Within DFT (r2SCAN), a tantalum-on-titanium substitution (Ta_{Ti}) in tetragonal TiNb2Ru3 (P4/mmm) (1-in-4 replacement) is found to have a density of states within about 0.4 eV of the Fermi level of 0.878 states/eV per atom.
Within HISS, cubic Y3ZnN (Pm-3m) is found to have a density of states within about 0.4 eV of the Fermi level of 0.477 states/eV per atom.
Within DFT-PBEsol, rhombohedral TaCoNiSi3 (R3m) is found to have a density of states within about 0.4 eV of the Fermi level of 0.268 states/eV per atom.
Within DFT (LDA), a neutral silicon vacancy (V_{Si}) in tetragonal YPd5Si (P4/mmm) (28-atom host supercell) is found to have a density of states within about 0.4 eV of the Fermi level of 0.454 states/eV per atom.
tetragonal Ca2MgAg4Al3 (P-4m2) was studied in optB86b-vdW, where its density of states within about 0.4 eV of the Fermi level equals 0.489 states/eV per atom.
Within r2SCAN+rVV10, rhombohedral MgFeBi2O6 (R3) is found to have a density of states within about 0.4 eV of the Fermi level of 0.228 states/eV per atom, a spin polarisation near the Fermi level of 98.64 % and a largest spin moment on one atom of 3.348 μB.
Within r2SCAN+SOC, neutral boron in an interstitial position (B_{i}) in tetragonal Hf4CuGa (P4/mcc) (24-atom host supercell) is found to have a density of states within about 0.4 eV of the Fermi level of 0.904 states/eV per atom.
TaSn3S5Te2Se (Pm) was studied in r2SCAN+rVV10, where its density of states within about 0.4 eV of the Fermi level equals 0.199 states/eV per atom, its highest zone-centre vibration of the computed cell equals 347.2 cm⁻¹ and its energy of mixing from TaSn3S5Se3 and TaSn3S5Te3 in the Pm structure equals 5.470 meV/atom.